Computed values

Cs2NaVO4 (P21/m), electrons by HSE06 with spin–orbit coupling → maximum S²σ/τ at 300 K 9.7 ×10¹⁰ W/(m K² s), maximum S²σ/τ at 600 K 13 ×10¹⁰ W/(m K² s), maximum S²σ/τ at 900 K 13 ×10¹⁰ W/(m K² s)